Calculated properties

| Crystal | Space group | Method | Result |
|---|---|---|---|
| triclinic Mn4MgO4F6 | P1 | r2SCAN+U | elastic constant C11 172 GPa; elastic constant C12 74.5 GPa; elastic constant C13 63.3 GPa; elastic constant C22 111 GPa; elastic constant C23 70.2 GPa; elastic constant C33 193 GPa |
| Ti2TaMo | Immm | DFT (r2SCAN) | elastic constant C11 277 GPa; elastic constant C12 130 GPa; elastic constant C13 92.0 GPa; elastic constant C22 274 GPa; elastic constant C23 118 GPa; elastic constant C33 265 GPa |
| La4AuAsS2 | P2/m | r2SCAN+rVV10 | elastic constant C11 114 GPa; elastic constant C12 52.1 GPa; elastic constant C13 64.6 GPa; elastic constant C22 114 GPa; elastic constant C23 58.0 GPa; elastic constant C33 101 GPa |
| trigonal Ti8CaS16 | P-3m1 | r2SCAN+rVV10 | elastic constant C11 145 GPa; elastic constant C12 32.6 GPa; elastic constant C13 14.7 GPa; elastic constant C33 54.8 GPa; elastic constant C44 15.7 GPa; elastic constant C14 -0.9 GPa |
| trigonal AlZnAg | P3m1 | DFT (r2SCAN) | elastic constant C11 125 GPa; elastic constant C12 96.3 GPa; elastic constant C13 58.5 GPa; elastic constant C33 203 GPa; elastic constant C44 27.5 GPa; elastic constant C14 6.9 GPa |
| monoclinic AlAu2Sr2 | C2/m | DFT (r2SCAN) | elastic constant C11 46.3 GPa; elastic constant C12 43.1 GPa; elastic constant C13 29.2 GPa; elastic constant C22 67.7 GPa; elastic constant C23 31.4 GPa; elastic constant C33 69.7 GPa |
| monoclinic IrPt2Se6 | C2/m | r2SCAN+rVV10 | elastic constant C44 22.3 GPa; elastic constant C55 41.2 GPa; elastic constant C66 19.4 GPa; elastic constant C15 20.8 GPa; elastic constant C25 19.9 GPa; elastic constant C35 20.6 GPa |
| FeScIn2O6 | R3 | r2SCAN+U | elastic constant C11 319 GPa; elastic constant C12 161 GPa; elastic constant C13 122 GPa; elastic constant C33 247 GPa; elastic constant C44 75.8 GPa; elastic constant C14 9.2 GPa |